compound, space group, method, result
Co4OsN4, P-43m, PET-OMat-S (machine-learned potential), conventional cell volume (Z = 1) 91.99 Å³
Nb4Ga3, P6/mmm, PET-OMAD-S (machine-learned potential), conventional cell volume (Z = 1) 112.9 Å³; volume per atom 16.13 Å³
Zn2Pb2BiAsSb2, P1, PBEsol, conventional cell volume 251.1 Å³; number of atoms in the cell 8
EuTl2Sb2, P-3m1, r²SCAN, conventional cell volume (5 atoms) 167.4 Å³; volume per atom 33.48 Å³